| Formula | Symmetry | Functional | Result |
|---|---|---|---|
| L10 PtFe | P4/mmm | PBEsol | unit-cell volume (Z = 1) 26.79 Å³ |
| CuPt-ordered AlGaAs$_2$ | - | PBE+D3(BJ) | unit-cell volume (hexagonal axes) 275.3 Å³; number of formula units Z 3; volume per atom 22.95 Å³ |
| Ga$_3$Ag$_2$Cl$_{13}$ | P1 | r2SCAN+rVV10 | cell volume V 492.5 Å³; number of formula units Z 1 |
| AlGaInSb$_3$ | P3m1 | MACE-MPA-0 (machine-learned potential) | unit cell volume 191.1 Å³; number of formula units Z 1; volume per atom 31.85 Å³ |
| In$_3$CuLa$_4$ | P4/mmm | PBEsol | volume of the conventional unit cell 220.8 Å³; number of formula units Z 1 |
| In₃GaAlP₅ | Imm2 | r2SCAN | unit-cell volume 468.8 Å³; number of atoms in the cell 20 |
| InTlNi$_6$Y$_4$Ge$_8$ | I$\bar{4}$2m | r2SCAN | unit-cell volume 690.3 Å³; number of formula units Z 2; volume per atom 17.26 Å³ |
| SnAu$_2$Li | Fm$\bar{3}$m | r2SCAN | conventional cell volume (Z = 4) 289.4 Å³; volume per atom 18.09 Å³ |
| Mg$_2$HgBeS$_4$ | R3m | SevenNet-l3i5 (machine-learned potential) | unit cell volume (hexagonal axes, 24 atoms) 522.8 Å³ |
| Ni8Zn3Hg3Ge2 | Amm2 | PBEsol | volume of the unit cell 419.8 Å³; number of formula units Z 2 |
| NbMo7AsSe | P4mm | r2SCAN+D4 | volume of the unit cell 167.0 Å³; number of formula units Z 1 |
| B2 RuSc | Pm$\bar{3}$m | HSEsol | volume of the unit cell 31.52 Å³; number of formula units Z 1 |
| chalcopyrite AlCuSe$_2$ | - | PBEsol | volume of the unit cell (16 atoms) 341.4 Å³ |
| SnS2 | Fd-3m | r2SCAN | unit cell volume 1135 Å³; number of atoms in the cell 48 |
| CsMgSb | P4/nmm | PBE | volume of the conventional unit cell (6 atoms) 225.4 Å³; volume per atom 37.57 Å³ |
| Sc$_2$Te$_3$ | Fddd | GAM | volume of the conventional unit cell (80 atoms) 2574 Å³ |